r2SCAN+rVV10 gives the 119Sn Mössbauer spectrum of CsKSnTeSe2 [P-1] an isomer shift against CaSnO3 or SnO2 (Sn) of 1.62 mm/s, a quadrupole splitting (Sn) of -1.18 mm/s, a field gradient Vzz (Sn) of 12.9 ×10²¹ V/m² and a field gradient's asymmetry (Sn) of 0.82.
r2SCAN meta-GGA predicts that the 119Sn Mössbauer spectrum of Hf₆Sn₂P [P6̄2m] has an isomer shift against CaSnO3 or SnO2 (Sn) of 1.61 mm/s, a quadrupole splitting (Sn) of -0.67 mm/s, a field gradient Vzz (Sn) of 8.08 ×10²¹ V/m² and a field gradient's asymmetry (Sn) of 0.00.
r2SCAN+rVV10 predicts that the 119Sn Mössbauer spectrum of BiInSn₂Br₈ [P1̄] has an isomer shift against CaSnO3 or SnO2 (Sn) of 3.99 mm/s, a quadrupole splitting (Sn) of 0.70 mm/s, a field gradient Vzz (Sn) of -8.39 ×10²¹ V/m² and a field gradient's asymmetry (Sn) of 0.14.
r2SCAN meta-GGA gives the 119Sn Mössbauer spectrum of In₅GaSn₂ [Pbam] an isomer shift against CaSnO3 or SnO2 (Sn) of 2.82 mm/s, a quadrupole splitting (Sn) of 0.25 mm/s, a field gradient Vzz (Sn) of -3.03 ×10²¹ V/m² and a field gradient's asymmetry (Sn) of 0.08.
r2SCAN meta-GGA predicts that the 119Sn Mössbauer spectrum of CoNi₆Sn [P6̄m2] has an isomer shift against CaSnO3 or SnO2 (Sn) of 1.30 mm/s, a quadrupole splitting (Sn) of -0.12 mm/s, a field gradient Vzz (Sn) of 1.50 ×10²¹ V/m² and a field gradient's asymmetry (Sn) of 0.00.
r2SCAN meta-GGA gives the 119Sn Mössbauer spectrum of HfMoSn [I4mm] an isomer shift against CaSnO3 or SnO2 (Sn) of 1.58 mm/s, a quadrupole splitting (Sn) of 0.50 mm/s, a field gradient Vzz (Sn) of -6.08 ×10²¹ V/m² and a field gradient's asymmetry (Sn) of 0.00.
r2SCAN meta-GGA gives the 119Sn Mössbauer spectrum of Ti2Sn(PO4)3 [R-3c] an isomer shift against CaSnO3 or SnO2 (Sn) of 4.52 mm/s, a quadrupole splitting (Sn) of 0.76 mm/s, a field gradient Vzz (Sn) of -9.13 ×10²¹ V/m² and a field gradient's asymmetry (Sn) of 0.00.
r2SCAN meta-GGA predicts that the 119Sn Mössbauer spectrum of zinc blende SnGe has an isomer shift against CaSnO3 or SnO2 (Sn) of 1.89 mm/s and a quadrupole splitting (Sn) of 0.00 mm/s.
r2SCAN meta-GGA predicts that the 119Sn Mössbauer spectrum of Ag2Au4Sn [Cmmm] has an isomer shift against CaSnO3 or SnO2 (Sn) of 2.24 mm/s, a quadrupole splitting (Sn) of 0.27 mm/s, a field gradient Vzz (Sn) of -3.13 ×10²¹ V/m² and a field gradient's asymmetry (Sn) of 0.41.
r2SCAN meta-GGA gives the 119Sn Mössbauer spectrum of Y6Zn5Sn [Cmmm] an isomer shift against CaSnO3 or SnO2 (Sn) of 1.85 mm/s, a quadrupole splitting (Sn) of 0.19 mm/s, a field gradient Vzz (Sn) of -2.23 ×10²¹ V/m² and a field gradient's asymmetry (Sn) of 0.55.
r2SCAN meta-GGA gives the 119Sn Mössbauer spectrum of ScPdSn [P6̄2c] an isomer shift against CaSnO3 or SnO2 (Sn) of 1.69 mm/s, a quadrupole splitting (Sn) of 1.00 mm/s, a field gradient Vzz (Sn) of -10.9 ×10²¹ V/m² and a field gradient's asymmetry (Sn) of 0.82.
r2SCAN meta-GGA gives the 119Sn Mössbauer spectrum of Sn₂VF₆ [P3̄m1] an isomer shift against CaSnO3 or SnO2 (Sn) of 3.54 mm/s, a quadrupole splitting (Sn) of 1.58 mm/s, a field gradient Vzz (Sn) of -19.0 ×10²¹ V/m² and a field gradient's asymmetry (Sn) of 0.00.
r2SCAN meta-GGA predicts that the 119Sn Mössbauer spectrum of La₃Mg₂Au₃Sn [Amm2] has an isomer shift against CaSnO3 or SnO2 (Sn) of 1.91 mm/s, a quadrupole splitting (Sn) of -0.99 mm/s, a field gradient Vzz (Sn) of 11.8 ×10²¹ V/m² and a field gradient's asymmetry (Sn) of 0.21.
r2SCAN meta-GGA gives the 119Sn Mössbauer spectrum of MnNiRuSn [F4̄3m] an isomer shift against CaSnO3 or SnO2 (Sn) of 1.25 mm/s and a quadrupole splitting (Sn) of 0.00 mm/s.
r2SCAN meta-GGA predicts that the 119Sn Mössbauer spectrum of Ba4AuSn [C2/c] has an isomer shift against CaSnO3 or SnO2 (Sn) of 1.98 mm/s.
r2SCAN meta-GGA gives the 119Sn Mössbauer spectrum of Ti10CoSnSb4 [I422] an isomer shift against CaSnO3 or SnO2 (Sn) of 1.62 mm/s, a quadrupole splitting (Sn) of 0.03 mm/s, a field gradient Vzz (Sn) of -0.31 ×10²¹ V/m² and a field gradient's asymmetry (Sn) of 0.00.
r2SCAN meta-GGA gives the 119Sn Mössbauer spectrum of RhSn4 [I41/acd] an isomer shift against CaSnO3 or SnO2 (Sn) of 2.28 mm/s, a quadrupole splitting (Sn) of -1.00 mm/s, a field gradient Vzz (Sn) of 11.0 ×10²¹ V/m² and a field gradient's asymmetry (Sn) of 0.79.
r2SCAN meta-GGA predicts that the 119Sn Mössbauer spectrum of Sc₁₂Cu₅Sn [Immm] has an isomer shift against CaSnO3 or SnO2 (Sn) of 1.63 mm/s, a quadrupole splitting (Sn) of -0.53 mm/s, a field gradient Vzz (Sn) of 5.94 ×10²¹ V/m² and a field gradient's asymmetry (Sn) of 0.66.
r2SCAN+rVV10 gives the 119Sn Mössbauer spectrum of SnAs₂Po₄ [R3̄m] an isomer shift against CaSnO3 or SnO2 (Sn) of 3.14 mm/s and a field gradient's asymmetry (Sn) of 0.00.
r2SCAN+rVV10 predicts that the 119Sn Mössbauer spectrum of La₆SnS₅ [C2/m] has an isomer shift against CaSnO3 or SnO2 (Sn) of 2.03 mm/s and a quadrupole splitting (Sn) of -0.07 mm/s.
r2SCAN meta-GGA gives the 119Sn Mössbauer spectrum of HfIrCuSn [F4̄3m] an isomer shift against CaSnO3 or SnO2 (Sn) of 1.14 mm/s and a quadrupole splitting (Sn) of 0.00 mm/s.
r2SCAN+rVV10 gives the 119Sn Mössbauer spectrum of Cs₃SnCl₆ [P2₁/c] an isomer shift against CaSnO3 or SnO2 (Sn) of 2.72 mm/s, a quadrupole splitting (Sn) of -0.10 mm/s, a field gradient Vzz (Sn) of 1.20 ×10²¹ V/m² and a field gradient's asymmetry (Sn) of 0.15.
r2SCAN meta-GGA gives the 119Sn Mössbauer spectrum of NbPd₆Sn [P4/mmm] an isomer shift against CaSnO3 or SnO2 (Sn) of 1.62 mm/s, a quadrupole splitting (Sn) of 0.05 mm/s, a field gradient Vzz (Sn) of -0.59 ×10²¹ V/m² and a field gradient's asymmetry (Sn) of 0.00.
r2SCAN+rVV10 gives the 119Sn Mössbauer spectrum of Ba₃SnTe₄ [P4/mmm] an isomer shift against CaSnO3 or SnO2 (Sn) of 3.73 mm/s, a quadrupole splitting (Sn) of 0.23 mm/s, a field gradient Vzz (Sn) of -2.73 ×10²¹ V/m² and a field gradient's asymmetry (Sn) of 0.00.